{"formula": "rhombohedral Zr₇Sr₂O₁₆", "sg": "R3̄", "case": "electron carriers", "xc": "r2SCAN+SOC", "absolute Seebeck coefficient S(T = 300 K) at doping level N = 1e+18 cm⁻³ [μV K⁻¹]": -746, "absolute Seebeck coefficient S(T = 300 K) at doping level N = 1e+19 cm⁻³ [μV K⁻¹]": -548, "absolute Seebeck coefficient S(T = 300 K) at doping level N = 1e+20 cm⁻³ [μV K⁻¹]": -349, "absolute Seebeck coefficient S(T = 300 K) at doping level N = 1e+21 cm⁻³ [μV K⁻¹]": -153}
{"formula": "monoclinic CaBaGeS₄", "sg": "P2₁/m", "case": "electron carriers", "xc": "r2SCAN+SOC", "absolute Seebeck coefficient S(T = 300 K) at doping level N = 1e+18 cm⁻³ [μV K⁻¹]": -515, "absolute Seebeck coefficient S(T = 300 K) at doping level N = 1e+19 cm⁻³ [μV K⁻¹]": -322, "absolute Seebeck coefficient S(T = 300 K) at doping level N = 1e+20 cm⁻³ [μV K⁻¹]": -164, "absolute Seebeck coefficient S(T = 300 K) at doping level N = 1e+21 cm⁻³ [μV K⁻¹]": -62}
{"formula": "tetragonal ordered Ba₀.₂₅Sr₀.₇₅TiO₃", "sg": "P4/mmm", "case": "electron carriers", "xc": "HSE06+SOC", "absolute Seebeck coefficient S(T = 300 K) at doping level N = 1e+18 cm⁻³ [μV K⁻¹]": -588, "absolute Seebeck coefficient S(T = 300 K) at doping level N = 1e+19 cm⁻³ [μV K⁻¹]": -391, "absolute Seebeck coefficient S(T = 300 K) at doping level N = 1e+20 cm⁻³ [μV K⁻¹]": -205, "absolute Seebeck coefficient S(T = 300 K) at doping level N = 1e+21 cm⁻³ [μV K⁻¹]": -75}
{"formula": "Tl2O", "sg": "R-3m", "case": "holes", "xc": "HSE06+SOC", "absolute Seebeck coefficient S(T = 300 K) at doping level N = 1e+18 cm⁻³ [μV K⁻¹]": 580, "absolute Seebeck coefficient S(T = 300 K) at doping level N = 1e+19 cm⁻³ [μV K⁻¹]": 382, "absolute Seebeck coefficient S(T = 300 K) at doping level N = 1e+20 cm⁻³ [μV K⁻¹]": 190, "absolute Seebeck coefficient S(T = 300 K) at doping level N = 1e+21 cm⁻³ [μV K⁻¹]": 55}
{"formula": "tetragonal Ba₅Sb₂O₂", "sg": "P4/mmm", "case": "electron carriers", "xc": "HSE06+SOC", "absolute Seebeck coefficient S(T = 300 K) at doping level N = 1e+18 cm⁻³ [μV K⁻¹]": -337, "absolute Seebeck coefficient S(T = 300 K) at doping level N = 1e+19 cm⁻³ [μV K⁻¹]": -158, "absolute Seebeck coefficient S(T = 300 K) at doping level N = 1e+20 cm⁻³ [μV K⁻¹]": -49}
{"formula": "HgC4N2H4Cl2", "sg": "C2/m", "case": "holes", "xc": "r2SCAN+SOC", "absolute Seebeck coefficient S(T = 300 K) at doping level N = 1e+18 cm⁻³ [μV K⁻¹]": 620, "absolute Seebeck coefficient S(T = 300 K) at doping level N = 1e+19 cm⁻³ [μV K⁻¹]": 424, "absolute Seebeck coefficient S(T = 300 K) at doping level N = 1e+20 cm⁻³ [μV K⁻¹]": 239, "absolute Seebeck coefficient S(T = 300 K) at doping level N = 1e+21 cm⁻³ [μV K⁻¹]": 100}
{"formula": "rhombohedral RhScF₆", "sg": "R3̄", "case": "mobile holes (h⁺)", "xc": "r2SCAN+SOC", "remark": "The holes are so heavy that they may hop rather than move in bands, which the calculation assumes", "absolute Seebeck coefficient S(T = 300 K) at doping level N = 1e+18 cm⁻³ [μV K⁻¹]": 823, "absolute Seebeck coefficient S(T = 300 K) at doping level N = 1e+19 cm⁻³ [μV K⁻¹]": 625, "absolute Seebeck coefficient S(T = 300 K) at doping level N = 1e+20 cm⁻³ [μV K⁻¹]": 427, "absolute Seebeck coefficient S(T = 300 K) at doping level N = 1e+21 cm⁻³ [μV K⁻¹]": 235}
{"formula": "ScNbCo2Bi2", "sg": "Pmn21", "case": "holes", "xc": "r2SCAN+SOC", "remark": "The undoped crystal's own electrons and holes change the coefficient by 10 μV/K or more up to 10¹⁹ per cm³ at 900 K, and the second set's often at heavier doping and lower temperature too. Those values hang on the gap, and on giving electrons and holes the same relaxation time. HSE06 gives these bands a gap of 1.01 eV", "absolute Seebeck coefficient S(T = 300 K) at doping level N = 1e+18 cm⁻³ [μV K⁻¹]": 551, "absolute Seebeck coefficient S(T = 300 K) at doping level N = 1e+19 cm⁻³ [μV K⁻¹]": 353, "absolute Seebeck coefficient S(T = 300 K) at doping level N = 1e+20 cm⁻³ [μV K⁻¹]": 162, "absolute Seebeck coefficient S(T = 300 K) at doping level N = 1e+21 cm⁻³ [μV K⁻¹]": 56}
{"formula": "Rb3TlO3", "sg": "P21/c", "case": "electrons", "xc": "r2SCAN+SOC", "absolute Seebeck coefficient S(T = 300 K) at doping level N = 1e+18 cm⁻³ [μV K⁻¹]": -399, "absolute Seebeck coefficient S(T = 300 K) at doping level N = 1e+19 cm⁻³ [μV K⁻¹]": -209, "absolute Seebeck coefficient S(T = 300 K) at doping level N = 1e+20 cm⁻³ [μV K⁻¹]": -68}
{"formula": "Ca2GeB2O7", "sg": "P-421m", "case": "electrons", "xc": "r2SCAN+SOC", "absolute Seebeck coefficient S(T = 300 K) at doping level N = 1e+18 cm⁻³ [μV K⁻¹]": -429, "absolute Seebeck coefficient S(T = 300 K) at doping level N = 1e+19 cm⁻³ [μV K⁻¹]": -236, "absolute Seebeck coefficient S(T = 300 K) at doping level N = 1e+20 cm⁻³ [μV K⁻¹]": -83, "absolute Seebeck coefficient S(T = 300 K) at doping level N = 1e+21 cm⁻³ [μV K⁻¹]": -23}
{"formula": "Ag2HgGeS4", "sg": "I-42m", "case": "electrons", "xc": "HSE06+SOC", "absolute Seebeck coefficient S(T = 300 K) at doping level N = 1e+18 cm⁻³ [μV K⁻¹]": -260, "absolute Seebeck coefficient S(T = 300 K) at doping level N = 1e+19 cm⁻³ [μV K⁻¹]": -98, "absolute Seebeck coefficient S(T = 300 K) at doping level N = 1e+20 cm⁻³ [μV K⁻¹]": -27}
{"formula": "monoclinic Sb₂OSeS", "sg": "C2/m", "case": "electron carriers", "xc": "r2SCAN+SOC", "absolute Seebeck coefficient S(T = 300 K) at doping level N = 1e+18 cm⁻³ [μV K⁻¹]": -465, "absolute Seebeck coefficient S(T = 300 K) at doping level N = 1e+19 cm⁻³ [μV K⁻¹]": -275, "absolute Seebeck coefficient S(T = 300 K) at doping level N = 1e+20 cm⁻³ [μV K⁻¹]": -122, "absolute Seebeck coefficient S(T = 300 K) at doping level N = 1e+21 cm⁻³ [μV K⁻¹]": -18}
{"formula": "tetragonal Sr₂Sb", "sg": "I4/mmm", "case": "mobile holes (h⁺)", "xc": "r2SCAN+SOC", "remark": "The undoped crystal's own electrons and holes change the coefficient by 10 μV/K or more up to 10²⁰ per cm³ at 300 K, up to 10²¹ at 600 K and up to 10²¹ at 900 K, and the second set's often at heavier doping and lower temperature too. Those values, of which some even have their sign reversed, hang on the overlap, and on giving electrons and holes the same relaxation time. r2SCAN can close a real gap", "absolute Seebeck coefficient S(T = 300 K) at doping level N = 1e+19 cm⁻³ [μV K⁻¹]": 5, "absolute Seebeck coefficient S(T = 300 K) at doping level N = 1e+20 cm⁻³ [μV K⁻¹]": 17, "absolute Seebeck coefficient S(T = 300 K) at doping level N = 1e+21 cm⁻³ [μV K⁻¹]": 9}
{"formula": "orthorhombic Pd₂Ca₂Ge", "sg": "Fdd2", "case": "mobile holes (h⁺)", "xc": "HSE06+SOC", "absolute Seebeck coefficient S(T = 300 K) at doping level N = 1e+18 cm⁻³ [μV K⁻¹]": -21, "absolute Seebeck coefficient S(T = 300 K) at doping level N = 1e+19 cm⁻³ [μV K⁻¹]": -20, "absolute Seebeck coefficient S(T = 300 K) at doping level N = 1e+20 cm⁻³ [μV K⁻¹]": -6, "absolute Seebeck coefficient S(T = 300 K) at doping level N = 1e+21 cm⁻³ [μV K⁻¹]": 23}
{"formula": "tetragonal TaAs", "sg": "I4₁md", "case": "mobile holes (h⁺)", "xc": "HSE06+SOC", "absolute Seebeck coefficient S(T = 300 K) at doping level N = 1e+18 cm⁻³ [μV K⁻¹]": 14, "absolute Seebeck coefficient S(T = 300 K) at doping level N = 1e+19 cm⁻³ [μV K⁻¹]": 31, "absolute Seebeck coefficient S(T = 300 K) at doping level N = 1e+20 cm⁻³ [μV K⁻¹]": 68, "absolute Seebeck coefficient S(T = 300 K) at doping level N = 1e+21 cm⁻³ [μV K⁻¹]": 25}
{"formula": "trigonal ordered Mg₀.₅Hg₀.₅S", "sg": "P3m1", "case": "electron carriers", "xc": "HSE06+SOC", "absolute Seebeck coefficient S(T = 300 K) at doping level N = 1e+18 cm⁻³ [μV K⁻¹]": -269, "absolute Seebeck coefficient S(T = 300 K) at doping level N = 1e+19 cm⁻³ [μV K⁻¹]": -104, "absolute Seebeck coefficient S(T = 300 K) at doping level N = 1e+20 cm⁻³ [μV K⁻¹]": -27}
{"formula": "trigonal Ge₂Sb₂Se₅", "sg": "P3̄m1", "case": "electron carriers", "xc": "r2SCAN+SOC", "remark": "The undoped crystal's own electrons and holes change the coefficient by 10 μV/K or more up to 10²⁰ per cm³ at 300 K, up to 10²⁰ at 600 K and up to 10²¹ at 900 K, and the second set's often at heavier doping and lower temperature too. Those values hang on the overlap, and on giving electrons and holes the same relaxation time. r2SCAN can close a real gap. HSE06 gives these bands no gap", "absolute Seebeck coefficient S(T = 300 K) at doping level N = 1e+18 cm⁻³ [μV K⁻¹]": -4, "absolute Seebeck coefficient S(T = 300 K) at doping level N = 1e+19 cm⁻³ [μV K⁻¹]": -10, "absolute Seebeck coefficient S(T = 300 K) at doping level N = 1e+20 cm⁻³ [μV K⁻¹]": -55, "absolute Seebeck coefficient S(T = 300 K) at doping level N = 1e+21 cm⁻³ [μV K⁻¹]": -34}
{"formula": "HP-KB₃O₅", "case": "mobile holes (h⁺)", "xc": "r2SCAN+SOC", "remark": "The holes are so heavy that they may hop rather than move in bands, which the calculation assumes", "absolute Seebeck coefficient S(T = 300 K) at doping level N = 1e+18 cm⁻³ [μV K⁻¹]": 702, "absolute Seebeck coefficient S(T = 300 K) at doping level N = 1e+19 cm⁻³ [μV K⁻¹]": 503, "absolute Seebeck coefficient S(T = 300 K) at doping level N = 1e+20 cm⁻³ [μV K⁻¹]": 307, "absolute Seebeck coefficient S(T = 300 K) at doping level N = 1e+21 cm⁻³ [μV K⁻¹]": 121}
{"formula": "orthorhombic LiBH₄", "sg": "Pnma", "case": "mobile holes (h⁺)", "xc": "r2SCAN+SOC", "absolute Seebeck coefficient S(T = 300 K) at doping level N = 1e+18 cm⁻³ [μV K⁻¹]": 653, "absolute Seebeck coefficient S(T = 300 K) at doping level N = 1e+19 cm⁻³ [μV K⁻¹]": 456, "absolute Seebeck coefficient S(T = 300 K) at doping level N = 1e+20 cm⁻³ [μV K⁻¹]": 271, "absolute Seebeck coefficient S(T = 300 K) at doping level N = 1e+21 cm⁻³ [μV K⁻¹]": 153}
{"formula": "monoclinic CaSr₂TeO₆", "sg": "P2₁/c", "case": "mobile holes (h⁺)", "xc": "HSE06+SOC", "remark": "The holes are so heavy that they may hop rather than move in bands, which the calculation assumes", "absolute Seebeck coefficient S(T = 300 K) at doping level N = 1e+18 cm⁻³ [μV K⁻¹]": 777, "absolute Seebeck coefficient S(T = 300 K) at doping level N = 1e+19 cm⁻³ [μV K⁻¹]": 579, "absolute Seebeck coefficient S(T = 300 K) at doping level N = 1e+20 cm⁻³ [μV K⁻¹]": 382, "absolute Seebeck coefficient S(T = 300 K) at doping level N = 1e+21 cm⁻³ [μV K⁻¹]": 192}
{"formula": "SbSeS5", "sg": "P1", "case": "electrons", "xc": "HSE06+SOC", "absolute Seebeck coefficient S(T = 300 K) at doping level N = 1e+18 cm⁻³ [μV K⁻¹]": -552, "absolute Seebeck coefficient S(T = 300 K) at doping level N = 1e+19 cm⁻³ [μV K⁻¹]": -354, "absolute Seebeck coefficient S(T = 300 K) at doping level N = 1e+20 cm⁻³ [μV K⁻¹]": -161, "absolute Seebeck coefficient S(T = 300 K) at doping level N = 1e+21 cm⁻³ [μV K⁻¹]": -23}
{"formula": "monoclinic Mo₂MgO₇", "sg": "P2₁/c", "case": "mobile holes (h⁺)", "xc": "HSE06+SOC", "remark": "The holes are so heavy that they may hop rather than move in bands, which the calculation assumes", "absolute Seebeck coefficient S(T = 300 K) at doping level N = 1e+18 cm⁻³ [μV K⁻¹]": 776, "absolute Seebeck coefficient S(T = 300 K) at doping level N = 1e+19 cm⁻³ [μV K⁻¹]": 577, "absolute Seebeck coefficient S(T = 300 K) at doping level N = 1e+20 cm⁻³ [μV K⁻¹]": 379, "absolute Seebeck coefficient S(T = 300 K) at doping level N = 1e+21 cm⁻³ [μV K⁻¹]": 177}
{"formula": "monoclinic Al₂Ag₂GeO₆", "sg": "C2/m", "case": "electron carriers", "xc": "r2SCAN+SOC", "absolute Seebeck coefficient S(T = 300 K) at doping level N = 1e+18 cm⁻³ [μV K⁻¹]": -420, "absolute Seebeck coefficient S(T = 300 K) at doping level N = 1e+19 cm⁻³ [μV K⁻¹]": -228, "absolute Seebeck coefficient S(T = 300 K) at doping level N = 1e+20 cm⁻³ [μV K⁻¹]": -78}
{"formula": "monoclinic PtSr₂TeO₆", "sg": "C2/m", "case": "mobile holes (h⁺)", "xc": "HSE06+SOC", "absolute Seebeck coefficient S(T = 300 K) at doping level N = 1e+18 cm⁻³ [μV K⁻¹]": 699, "absolute Seebeck coefficient S(T = 300 K) at doping level N = 1e+19 cm⁻³ [μV K⁻¹]": 500, "absolute Seebeck coefficient S(T = 300 K) at doping level N = 1e+20 cm⁻³ [μV K⁻¹]": 302, "absolute Seebeck coefficient S(T = 300 K) at doping level N = 1e+21 cm⁻³ [μV K⁻¹]": 112}